Simulation summary

Cd2ZnSe3 (cadmium zinc selenide) (I-4m2) was studied in PET-MAD-S 1.6 (machine-learned potential), where its unit cell volume equals 320.1 Å³ and its number of formula units Z equals 2.

Within r²SCAN, the Al-Co compound Al2Co3 (R-3m) is found to have a cell volume V (hexagonal axes, 15 atoms) of 175.9 Å³ and a volume per atom of 11.73 Å³.

Within GGA-PBEsol, Ni6Ga2N (nickel gallium nitride) (Fm-3m) is found to have a volume of the conventional unit cell (Z = 4) of 381.8 Å³ and a volume per atom of 10.60 Å³.

YTaAs (yttrium tantalum arsenide) (I4/mmm) was studied in r²SCAN, where its unit cell volume equals 245.0 Å³ and its number of atoms in the cell equals 12.

Within r²SCAN+U, MnScVO5 (manganese scandium vanadium oxide) (C2/c) is found to have a volume of the conventional unit cell of 425.0 Å³ and a number of formula units Z of 4.

copper ditelluride (CuTe2) (Pnma) was studied in GGA-PBEsol, where its unit cell volume (12 atoms) equals 278.5 Å³.

VWO5 (I4mm) was studied in PET-OMat-S (machine-learned potential), where its cell volume equals 245.4 Å³ and its number of atoms in the cell equals 14.

Zn2Ge (zinc germanide) (Fm-3m) was studied in r²SCAN, where its volume of the unit cell equals 211.9 Å³ and its number of atoms in the cell equals 12.

Within B3PW91, Ca3Al2Se6 (calcium aluminum selenide) (R3) is found to have a unit cell volume (hexagonal axes) of 968.6 Å³ and a number of formula units Z of 3.

Within PET-MAD-S 1.6 (machine-learned potential), Zn4Se3Te (Cm) is found to have a volume of the conventional unit cell of 387.0 Å³ and a number of formula units Z of 2.

Within r²SCAN+rVV10, ordered ScNbSn0.25Ge0.75 (I4mm) is found to have a unit cell volume of 467.6 Å³, a number of atoms in the cell of 24 and a volume per atom of 19.48 Å³.

GaAlTe2Se (Cc) was studied in GGA-PBEsol, where its unit-cell volume (Z = 4) equals 583.3 Å³.

the La-Sc-Pt-Zn compound LaScPt2Zn (I-4m2) was studied in r²SCAN+SOC, where its cell volume (Z = 2) equals 207.8 Å³ and its volume per atom equals 20.78 Å³.

the La-Pd-Sn compound La2PdSn2 (C2/m) was studied in r²SCAN, where its conventional cell volume equals 555.0 Å³, its number of formula units Z equals 4 and its volume per atom equals 27.75 Å³.

Within MACE-MPA-0 (machine-learned potential), Mg2SiGeN4 (Pc) is found to have a cell volume V of 184.2 Å³ and a number of formula units Z of 2.

Within r²SCAN+rVV10, Pb4SiO4Br4 (P2_1/c) is found to have a unit-cell volume of 1213 Å³ and a number of formula units Z of 4.

ordered Mg0.5Zn0.5SiSb2 (I-4) was studied in GGA-PBEsol, where its unit-cell volume equals 455.6 Å³, its number of atoms in the cell equals 16 and its volume per atom equals 28.47 Å³.

Within GGA-PBEsol, ZrSe (zirconium selenide) (P4/nmm) is found to have a unit-cell volume (Z = 2) of 78.47 Å³.

LiAcPo2 (R-3m) was studied in r²SCAN+rVV10, where its conventional cell volume (hexagonal axes, 12 atoms) equals 429.2 Å³ and its volume per atom equals 35.77 Å³.

Within r²SCAN, CaYHfB6 (calcium yttrium hafnium boride) (P6mm) is found to have a unit cell volume of 102.1 Å³ and a number of formula units Z of 1.

AgCo2 (P-3m1) was studied in GGA-PBE, where its volume of the conventional unit cell (3 atoms) equals 39.97 Å³.

Within BLYP+D3(BJ), rock salt magnesium selenide (Fm-3m) is found to have a unit cell volume of 158.4 Å³, a number of formula units Z of 4 and a volume per atom of 19.80 Å³.

Within PET-OMat-S (machine-learned potential), the Hf-Fe-Cu compound Hf4FeCu3 (Pmmm) is found to have a unit cell volume (8 atoms) of 132.3 Å³.

Within r²SCAN+rVV10, Sb4(P2Se6)3 (P2_1/c) is found to have a volume of the conventional unit cell of 1500 Å³ and a number of formula units Z of 2.

Within GGA-PBE, Sn2SSe (R-3m) is found to have a volume of the unit cell (hexagonal axes) of 314.9 Å³ and a number of formula units Z of 3.

Within r²SCAN, Zr2InAs (Cm) is found to have a unit cell volume (8 atoms) of 180.0 Å³ and a volume per atom of 22.50 Å³.

Within r²SCAN+rVV10, YInRu2O7 (yttrium indium ruthenium oxide) (Imma) (remark: not the ground state) is found to have a cell volume V of 507.5 Å³, a number of atoms in the cell of 44 and a volume per atom of 11.53 Å³.

Within SevenNet-l3i5 (machine-learned potential), CdCu3O4 (cadmium copper oxide) (P3m1) (remark: doubtful: it relaxed to a cell whose proportions differ from the given one's by over 8%) is found to have a unit-cell volume of 103.8 Å³ and a number of formula units Z of 1.

Within r²SCAN+rVV10, Cs2HgSe2 (cesium mercury selenide) (Pbam) is found to have a cell volume (Z = 2) of 399.5 Å³.

Cu2SiO4 (I-42m) was studied in DFT-LDA, where its cell volume V equals 149.2 Å³, its number of formula units Z equals 2 and its volume per atom equals 10.66 Å³.

Within r²SCAN, Rb2AlInBi2H2 (Pm) is found to have a cell volume of 237.3 Å³ and a number of formula units Z of 1.

LiInS2 (P-4m2) was studied in PBEsol+D3(BJ), where its unit-cell volume equals 86.07 Å³ and its number of formula units Z equals 1.